{"formula": "rhombohedral BaTiO₃(11-20)/hexagonal In₂Se₃(10-10) interface", "xc": "r2SCAN+rVV10 with HSE06 band edges", "valence offset (film less substrate) [eV]": -1.97, "conduction offset (film less substrate) [eV]": -0.17}